Within Boltzmann equation in r2SCAN+rVV10, with Be's mass set to 24.3, Be4Te3Se [P-4m2] (temperature: 300, grain: 20, mass of: Be, mass: 24.3) is found to have a r2SCAN Boltzmann-transport lattice thermal conductivity κ_lat at 300 K, averaged over x, y and z, with the mass of one element artificially changed of 36.79 W/m·K, a lattice thermal conductivity along the most conductive direction at 300 K (BTE, r2SCAN, atomic mass of one element changed) of 40.65 W/m·K, a lattice thermal conductivity along the least conductive direction at 300 K (BTE, r2SCAN, one element's atomic mass modified) of 29.05 W/m·K, a κ_lat anisotropy ratio (max/min) at 300 K from the r2SCAN phonon BTE with mass substitution on a single element of 1.40, a r2SCAN BTE isotope-pure κph at T = 300 K, averaged over directions, with one element assigned a different mass of 43.42 W/m·K and an average frequency-normalised phonon broadening at 300 K from Boltzmann transport in r2SCAN with a modified mass for one element of 0.35 %.